DFT results

Task: estimate the r2SCAN + spin-orbit coupling result for free carriers (electrons) in cubic NaBrO3 (P213, No. 198).
Answer: maximum PF/τ at 300 K 14 ×10¹⁰ W/(m K² s), maximum PF/τ at 600 K 16 ×10¹⁰ W/(m K² s) and maximum PF/τ at 900 K 16 ×10¹⁰ W/(m K² s)

Q: What does HSE06 + spin-orbit coupling give for p-type carriers in monoclinic BaTi2O5 (C2, No. 5)?
A: The maximum PF/τ at 300 K is 6.1 ×10¹⁰ W/(m K² s), the maximum PF/τ at 600 K is 9.2 ×10¹⁰ W/(m K² s) and the maximum PF/τ at 900 K is 13 ×10¹⁰ W/(m K² s).

Task: estimate the HSE06 + spin-orbit coupling result for free carriers (electrons) in tetragonal Pd2OF2 (I41/amd, No. 141).
Answer: maximum PF/τ at 300 K 16 ×10¹⁰ W/(m K² s), maximum PF/τ at 600 K 32 ×10¹⁰ W/(m K² s) and maximum PF/τ at 900 K 39 ×10¹⁰ W/(m K² s)

Q: What does r2SCAN + spin-orbit coupling give for p-type carriers in monoclinic Ba2TiSe4 (P21/m, No. 11)?
A: The maximum PF/τ at 300 K is 15 ×10¹⁰ W/(m K² s), the maximum PF/τ at 600 K is 25 ×10¹⁰ W/(m K² s) and the maximum PF/τ at 900 K is 28 ×10¹⁰ W/(m K² s).

Task: estimate the HSE06 + spin-orbit coupling result for free carriers (electrons) in monoclinic BiRe2O6 (C2/c, No. 15).
Answer: maximum PF/τ at 300 K 1.1 ×10¹⁰ W/(m K² s), maximum PF/τ at 600 K 1.5 ×10¹⁰ W/(m K² s) and maximum PF/τ at 900 K 0.54 ×10¹⁰ W/(m K² s)

Q: What does HSE06 + spin-orbit coupling give for holes in AgGa3As2Se2 (P-4m2)?
A: The maximum PF/τ at 300 K is 8.2 ×10¹⁰ W/(m K² s), the maximum PF/τ at 600 K is 22 ×10¹⁰ W/(m K² s) and the maximum PF/τ at 900 K is 38 ×10¹⁰ W/(m K² s).

Task: estimate the r2SCAN + spin-orbit coupling result for free carriers (electrons) in cubic Sr2NF (Fd-3m, No. 227).
Answer: maximum PF/τ at 300 K 2.5 ×10¹⁰ W/(m K² s), maximum PF/τ at 600 K 11 ×10¹⁰ W/(m K² s) and maximum PF/τ at 900 K 27 ×10¹⁰ W/(m K² s)

Task: estimate the r2SCAN + spin-orbit coupling result for p-type carriers in trigonal Ge3Te2Se (P-3m1, No. 164) (remark: The undoped crystal's own electrons and holes change the coefficient by 10 μV/K or more up to 10¹⁸ per cm³ at 300 K, up to 10¹⁹ at 600 K and up to 10²⁰ at 900 K, and the second set's often at heavier doping and lower temperature too. Those values hang on the gap, and on giving electrons and holes the same relaxation time. r2SCAN usually makes a gap too narrow. HSE06 gives these bands a gap of 0.29 eV).
Answer: maximum PF/τ at 300 K 54 ×10¹⁰ W/(m K² s), maximum PF/τ at 600 K 120 ×10¹⁰ W/(m K² s) and maximum PF/τ at 900 K 190 ×10¹⁰ W/(m K² s)

Q: What does HSE06 give for free carriers (electrons) in PuBr3-type DyCl3?
A: The maximum PF/τ at 300 K is 4.6 ×10¹⁰ W/(m K² s), the maximum PF/τ at 600 K is 13 ×10¹⁰ W/(m K² s) and the maximum PF/τ at 900 K is 24 ×10¹⁰ W/(m K² s).

Task: estimate the r2SCAN + spin-orbit coupling result for p-type carriers in hexagonal TmAgSi (P-62m, No. 189) (remark: The undoped crystal's own electrons and holes change the coefficient by 10 μV/K or more up to 10²¹ per cm³ at 300 K, up to 10²¹ at 600 K and up to 10²¹ at 900 K, and the second set's often at heavier doping and lower temperature too. Those values, of which some even have their sign reversed, hang on the overlap, and on giving electrons and holes the same relaxation time. r2SCAN can close a real gap. In the DFT code and without spin-orbit coupling, HSE06 gives these bands no gap).
Answer: maximum PF/τ at 300 K 4.1 ×10¹⁰ W/(m K² s), maximum PF/τ at 600 K 9.3 ×10¹⁰ W/(m K² s) and maximum PF/τ at 900 K 14 ×10¹⁰ W/(m K² s)

Q: What does HSE06 + spin-orbit coupling give for free carriers (electrons) in orthorhombic Bi2OS2 (Cmc21, No. 36)?
A: The peak relaxation-time-normalized power factor at 300 K with S at least 100 μV K⁻¹ in absolute value is 2.6 ×10¹⁰ W/(m K² s) and the peak relaxation-time-normalized power factor at 600 K with S at least 100 μV K⁻¹ in absolute value is 6.8 ×10¹⁰ W/(m K² s).

Q: What does r2SCAN + spin-orbit coupling give for free carriers (electrons) in cubic La4Ge3 (I-43d, No. 220) (remark: The undoped crystal's own electrons and holes change the coefficient by 10 μV/K or more up to 10²⁰ per cm³ at 300 K, up to 10²⁰ at 600 K and up to 10²¹ at 900 K, and the second set's often at heavier doping and lower temperature too. Those values, of which some even have their sign reversed, hang on the overlap, and on giving electrons and holes the same relaxation time. r2SCAN can close a real gap. HSE06 gives these bands no gap)?
A: The maximum PF/τ at 300 K is 13 ×10¹⁰ W/(m K² s), the maximum PF/τ at 600 K is 28 ×10¹⁰ W/(m K² s) and the maximum PF/τ at 900 K is 33 ×10¹⁰ W/(m K² s).

Task: estimate the HSE06 + spin-orbit coupling result for holes in HfGa2 (I41/amd).
Answer: maximum PF/τ at 900 K 5.0 ×10¹⁰ W/(m K² s)

Q: What does r2SCAN + spin-orbit coupling give for holes in Mg2HgCdS4 (I-42m)?
A: The peak relaxation-time-normalized power factor at 300 K with S at least 100 μV K⁻¹ in absolute value is 15 ×10¹⁰ W/(m K² s).

Task: estimate the r2SCAN + spin-orbit coupling result for free carriers (electrons) in monoclinic TeSe2O6 (P21/c, No. 14).
Answer: maximum PF/τ at 300 K 7.6 ×10¹⁰ W/(m K² s), maximum PF/τ at 600 K 21 ×10¹⁰ W/(m K² s) and maximum PF/τ at 900 K 31 ×10¹⁰ W/(m K² s)

Q: What does r2SCAN + spin-orbit coupling give for p-type carriers in triclinic ZnGa2TeSe3 (P1, No. 1)?
A: The maximum PF/τ at 300 K is 7.8 ×10¹⁰ W/(m K² s), the maximum PF/τ at 600 K is 25 ×10¹⁰ W/(m K² s) and the maximum PF/τ at 900 K is 42 ×10¹⁰ W/(m K² s).

Q: What does r2SCAN + spin-orbit coupling give for p-type carriers in monoclinic Y2CrO6 (C2/c, No. 15)?
A: The maximum PF/τ at 300 K is 24 ×10¹⁰ W/(m K² s), the maximum PF/τ at 600 K is 27 ×10¹⁰ W/(m K² s) and the maximum PF/τ at 900 K is 26 ×10¹⁰ W/(m K² s).

Q: What does r2SCAN + spin-orbit coupling give for p-type carriers in tetragonal MgCdSn2P4 (I-4, No. 82)?
A: The maximum PF/τ at 300 K is 16 ×10¹⁰ W/(m K² s), the maximum PF/τ at 600 K is 46 ×10¹⁰ W/(m K² s) and the maximum PF/τ at 900 K is 74 ×10¹⁰ W/(m K² s).

Task: estimate the r2SCAN + spin-orbit coupling result for p-type carriers in monoclinic AgZnInTe3 (Cm, No. 8) (remark: The undoped crystal's own electrons and holes change the coefficient by 10 μV/K or more up to 10¹⁸ per cm³ at 600 K and up to 10¹⁹ at 900 K, and the second set's often at heavier doping and lower temperature too. Those values hang on the gap, and on giving electrons and holes the same relaxation time. r2SCAN usually makes a gap too narrow. HSE06 gives these bands a gap of 0.87 eV).
Answer: maximum PF/τ at 300 K 6.8 ×10¹⁰ W/(m K² s), maximum PF/τ at 600 K 18 ×10¹⁰ W/(m K² s) and maximum PF/τ at 900 K 29 ×10¹⁰ W/(m K² s)

Q: What does r2SCAN + spin-orbit coupling give for free carriers (electrons) in orthorhombic PtGeSe (Pca21, No. 29) (remark: The undoped crystal's own electrons and holes change the coefficient by 10 μV/K or more up to 10¹⁸ per cm³ at 600 K and up to 10¹⁹ at 900 K, and the second set's often at heavier doping and lower temperature too. Those values hang on the gap, and on giving electrons and holes the same relaxation time. r2SCAN usually makes a gap too narrow. HSE06 gives these bands a gap of 0.86 eV)?
A: The maximum PF/τ at 300 K is 6.6 ×10¹⁰ W/(m K² s), the maximum PF/τ at 600 K is 24 ×10¹⁰ W/(m K² s) and the maximum PF/τ at 900 K is 48 ×10¹⁰ W/(m K² s).

Q: What does r2SCAN + spin-orbit coupling give for p-type carriers in triclinic InSe3 (P1, No. 1) (remark: The undoped crystal's own electrons and holes change the coefficient by 10 μV/K or more up to 10¹⁹ per cm³ at 900 K, and the second set's often at heavier doping and lower temperature too. Those values, of which some even have their sign reversed, hang on the gap, and on giving electrons and holes the same relaxation time. r2SCAN usually makes a gap too narrow. HSE06 gives these bands a gap of 1.40 eV)?
A: The maximum PF/τ at 300 K is 9.2 ×10¹⁰ W/(m K² s), the maximum PF/τ at 600 K is 17 ×10¹⁰ W/(m K² s) and the maximum PF/τ at 900 K is 26 ×10¹⁰ W/(m K² s).

Task: estimate the r2SCAN + spin-orbit coupling result for p-type carriers in trigonal ZnHfN2 (P3m1, No. 156).
Answer: maximum PF/τ at 300 K 8.4 ×10¹⁰ W/(m K² s), maximum PF/τ at 600 K 32 ×10¹⁰ W/(m K² s) and maximum PF/τ at 900 K 67 ×10¹⁰ W/(m K² s)

Task: estimate the HSE06 + spin-orbit coupling result for free carriers (electrons) in monoclinic Ga2Se5 (C2/m, No. 12).
Answer: maximum PF/τ at 300 K 6.5 ×10¹⁰ W/(m K² s), maximum PF/τ at 600 K 21 ×10¹⁰ W/(m K² s) and maximum PF/τ at 900 K 35 ×10¹⁰ W/(m K² s)